DFT results

Ca2 O10 Si2 Sn1 Ti1 in P-1, No. 2, praseodymium-on-calcium substitution (PrCa) / r2SCAN with HSE06 band edges (remark: further charges may be stable) / number of unpaired electrons outside 4f shells in charge state +1: 0.00 / number of unpaired electrons outside 4f shells in charge state 0: 1